| Compound | Symmetry | Functional | Result | experiment |
|---|---|---|---|---|
| Ca3Cu2O4Br2 | I4/mmm | optB86b-vdW | crystallographic density Dx 4.50 g/cm3; energy relative to the most stable decomposition products -2 meV/atom; density of states at the Fermi energy 0.14 per eV per atom | - |
| NaCaPt2Cd | Pmmm | DFT (r2SCAN) | crystallographic density Dx 8.70 g/cm3; cohesive energy 3.74 eV per atom; density of states at the Fermi energy 0.28 per eV per atom | - |
| Co2Cr3MoO8 | R-3m | DFT (r2SCAN) | crystallographic density Dx 5.57 g/cm3; energy relative to the most stable decomposition products 79 meV/atom; cohesive energy 5.42 eV per atom | - |
| LaBe2H7 | Pa-3 | DFT (r2SCAN) | crystallographic density Dx 2.93 g/cm3; cohesive energy 3.08 eV per atom | - |
| KTaO3 | Pm-3m | DFT-PBEsol | crystallographic density Dx 7.006 g/cm3; mean nearest-neighbour (NN) spacing 2.160 angstrom; lattice constant a 3.990 angstrom; average of the 6 shortest interatomic distances from the K site 2.821 angstrom | density 7.022 g/cm³ (cubic perovskite, calculated from crystal structure), a = 3.989 Å (single crystal) |
| CaLa3SnSe3 | Pm-3m | r²SCAN+rVV10 | crystallographic density Dx 5.64 g/cm3; cohesive energy 5.24 eV per atom; density of states at the Fermi energy 0.32 per eV per atom | - |
| Cs3Ge3BrCl8 | Cm | r²SCAN+rVV10 | crystallographic density Dx 3.47 g/cm3; energy relative to the most stable decomposition products 1 meV/atom; cohesive energy 3.32 eV per atom | - |
| Ba3Ti3O6(BO3)2 | P31m | DFT (r2SCAN) | crystallographic density Dx 4.95 g/cm3; energy relative to the most stable decomposition products 12 meV/atom; cohesive energy 6.55 eV per atom | - |
| orthorhombic CaVO3 | Pnma | DFT (r2SCAN) | crystallographic density Dx 4.33 g/cm3; energy relative to the most stable decomposition products -21 meV/atom; cohesive energy 6.08 eV per atom; density of states at the Fermi energy 0.31 per eV per atom | density 4.291 g/cm³ (perovskite type, X-ray cell volume) |
| AuInP2 | C222_1 | DFT (r2SCAN) | crystallographic density Dx 5.48 g/cm3; energy relative to the most stable decomposition products 95 meV/atom; cohesive energy 3.32 eV per atom | - |
| Y2CS | R-3m | DFT (r2SCAN) | crystallographic density Dx 4.83 g/cm3; cohesive energy 6.24 eV per atom | - |
| In | I4/mmm | DFT (r2SCAN) | crystallographic density Dx 7.232 g/cm3; mean nearest-neighbour (NN) spacing 3.305 angstrom; mean bond length at the In site for 12-fold coordination 3.344 angstrom | density 7.3 g/cm³ (face-centred tetragonal, 293 K) |
| Li2CuN | P6/mmm | DFT (r2SCAN) | crystallographic density Dx 3.54 g/cm3; cohesive energy 3.29 eV per atom; density of states at the Fermi energy 0.044 per eV per atom | - |
| Cs2AcSe2 | R-3m | r²SCAN+rVV10 | crystallographic density Dx 4.44 g/cm3; energy relative to the most stable decomposition products 22 meV/atom; cohesive energy 3.82 eV per atom; density of states at the Fermi energy 0.50 per eV per atom | - |
| half-Heusler LiCdSb | - | DFT (r2SCAN) | crystallographic density Dx 5.36 g/cm3; energy relative to the most stable decomposition products -52 meV/atom; cohesive energy 2.21 eV per atom | - |
| CaSc2Te2Br4 | C2/m | DFT (r2SCAN) | crystallographic density Dx 3.95 g/cm3; energy relative to the most stable decomposition products 30 meV/atom; cohesive energy 4.08 eV per atom | - |